compound; space group; case; method; remark; result; observed
Sb2TeSe2; Pnma, #62; -; DD-r2SCANH with spin-orbit coupling; -; calculated energy band gap 0.82 eV; -
Ag3Te2Cl; P-1, #2; -; r2SCAN+rVV10; -; "3p-projected electron count per Cl site in the occupied bands 5.6; band center ε_3p − E_VBM of occupied Cl states -4.19 eV"; -
C12H17MnN3; P-1, #2; -; r2SCAN+rVV10; -; "minimum H–C interatomic distance 1.08 Å; minimum N–C interatomic distance 1.33 Å; minimum N–Mn interatomic distance 2.14 Å"; -
In2SbSe; P4/mmm, #123; face: (0 0 1); r2SCAN+rVV10; -; "surface energy of the most stable (001) termination 0.50 J m-2; work function of the most stable (001) termination 4.38 eV"; -
Pr2Co2Al; C2/c, #15; -; DFT-r2SCAN; metallic, and in good metals electrons carry most of the heat; "bulk-to-shear modulus ratio 2.71; longitudinal sound velocity 3.79 km s⁻¹; shear sound velocity 1.88 km s⁻¹; average elastic wave velocity v_m 2.11 km s⁻¹; characteristic Debye temperature Θ 229 K; lower limit of lattice thermal conductivity 0.56 W/m-K"; -
Rh4CuAl3; R-3m, #166; -; DFT-r2SCAN; -; cell volume per atom 13.0 Å3/atom; -
CaSnVF6; P-31c, #163; -; r2SCAN+SOC; -; net spin magnetization 0.25 T; -
BaCa3Pt; Pm-3m, #221; -; DFT-r2SCAN; -; "spectral position of the reflectivity minimum 520 nm; minimum reflectance of the dip 38 %"; -
Ca6ZrSe2S6; Fm-3m, #225; -; HISS+SOC; -; "elastic stiffness constant C44 30.43 GPa; Poisson's ratio ν_H in the Hill approximation 0.223; longitudinal sound velocity v_l (polycrystalline) 5.759 km s⁻¹; speed of sound (shear waves, polycrystal) 3.439 km s⁻¹; Debye temperature from elastic constants 387.1 K"; -
LaPd3P2; C2/m, #12; -; DFT-r2SCAN; -; density of states at the Fermi level 0.42 per eV per atom; -
EuNi2Ga3; Cmcm, #63; -; DFT-r2SCAN; metallic, and in good metals electrons carry most of the heat; "bulk-to-shear modulus ratio 1.96; longitudinal sound velocity 4.56 km s⁻¹; shear sound velocity 2.51 km s⁻¹; average elastic wave velocity v_m 2.80 km s⁻¹; characteristic Debye temperature Θ 328 K; lower limit of lattice thermal conductivity 0.83 W/m-K"; -
ST12 germanium; -; ε_biax = -1.5% in the (001) plane; DFT-HSE06; -; "a 5.849 Å; lattice parameter c 7.137 Å; theoretical density 5.928 g/cm³; mean distance to the closest neighbouring atom 2.460 Å; min. Ge–1NN distance 2.460 Å; longest Ge–neighbour distance in the first coordination sphere 2.500 Å"; "Ge (γ, tP12, P43212): density 5880 kg/m³ (metastable, decompressed from high pressure); unstrained Ge (st12, P43212): a = 5.93, c = 6.98 Å"